| Crystal | Space group | Method | Result |
|---|---|---|---|
| AlSiS | R-3m | r2SCAN+rVV10 | root-mean-square displacement of Al along one axis at 298 K 0.097 angstrom; root-mean-square displacement of Si along one axis at 298 K 0.093 angstrom; root-mean-square displacement of S along one axis at 298 K 0.096 angstrom |
| Mg1 O6 Y2 Zr1 | P2_1/c, No. 14 | DFT (r2SCAN) | root-mean-square displacement of Y along one axis at 298 K 0.073 angstrom; root-mean-square displacement of Mg along one axis at 298 K 0.071 angstrom; root-mean-square displacement of Zr along one axis at 298 K 0.062 angstrom; root-mean-square displacement of O along one axis at 298 K 0.081 angstrom |
| Ba1 F6 Sr2 | I4/mmm, No. 139 | DFT (r2SCAN) | root-mean-square displacement of Ba along one axis at 298 K 0.086 angstrom; root-mean-square displacement of Sr along one axis at 298 K 0.085 angstrom; root-mean-square displacement of F along one axis at 298 K 0.106 angstrom |
| Al1 O6 Y3 | R-3, No. 148 | DFT (r2SCAN) | root-mean-square displacement of Y along one axis at 298 K 0.062 angstrom; root-mean-square displacement of Al along one axis at 298 K 0.065 angstrom; root-mean-square displacement of O along one axis at 298 K 0.073 angstrom |
| Mn1 O8 Sb1 Ti2 | Cmmm, No. 65 | r2SCAN+U | root-mean-square displacement of Mn along one axis at 298 K 0.060 angstrom; root-mean-square displacement of Ti along one axis at 298 K 0.069 angstrom; root-mean-square displacement of Sb along one axis at 298 K 0.054 angstrom; root-mean-square displacement of O along one axis at 298 K 0.075 angstrom |
| Au1 K1 O1 | I4/mmm, No. 139 | DFT (r2SCAN) | root-mean-square displacement of K along one axis at 298 K 0.130 angstrom; root-mean-square displacement of Au along one axis at 298 K 0.113 angstrom; root-mean-square displacement of O along one axis at 298 K 0.122 angstrom |
| Al1 O6 Ta2 | P4_2/mnm, No. 136 | DFT (r2SCAN) | root-mean-square displacement of Al along one axis at 298 K 0.059 angstrom; root-mean-square displacement of Ta along one axis at 298 K 0.054 angstrom; root-mean-square displacement of O along one axis at 298 K 0.068 angstrom |
| BiMg2O2(PO4) | Pnma | DFT (r2SCAN) | root-mean-square displacement of Bi along one axis at 298 K 0.077 angstrom; root-mean-square displacement of Mg along one axis at 298 K 0.079 angstrom; root-mean-square displacement of P along one axis at 298 K 0.072 angstrom; root-mean-square displacement of O along one axis at 298 K 0.100 angstrom |
| Cs4 I6 Sr1 | R-3c, No. 167 | r2SCAN+rVV10 | root-mean-square displacement of Cs along one axis at 298 K 0.194 angstrom; root-mean-square displacement of Sr along one axis at 298 K 0.149 angstrom; root-mean-square displacement of I along one axis at 298 K 0.180 angstrom |
| Co1 H2 Na2 O6 P2 | P2_12_12_1, No. 19 | r2SCAN+U | root-mean-square displacement of Na along one axis at 298 K 0.138 angstrom; root-mean-square displacement of Co along one axis at 298 K 0.087 angstrom; root-mean-square displacement of H along one axis at 298 K 0.161 angstrom; root-mean-square displacement of P along one axis at 298 K 0.085 angstrom; root-mean-square displacement of O along one axis at 298 K 0.121 angstrom |
| Cr1 Se4 Ti1 V1 | Cm, No. 8 | DFT (r2SCAN) | root-mean-square displacement of Cr along one axis at 298 K 0.079 angstrom; root-mean-square displacement of Ti along one axis at 298 K 0.089 angstrom; root-mean-square displacement of V along one axis at 298 K 0.080 angstrom; root-mean-square displacement of Se along one axis at 298 K 0.079 angstrom |
| Ag2 Al1 In1 O4 | P-3m1, No. 164 | DFT (r2SCAN) | root-mean-square displacement of Ag along one axis at 298 K 0.098 angstrom; root-mean-square displacement of In along one axis at 298 K 0.073 angstrom; root-mean-square displacement of Al along one axis at 298 K 0.074 angstrom; root-mean-square displacement of O along one axis at 298 K 0.079 angstrom |